Reported measurements

compound, source, unit cell volume [Å³]
"EuS (NaCl type, Fm-3m, 8 atoms per cell, 298 K)", experimental, 212.8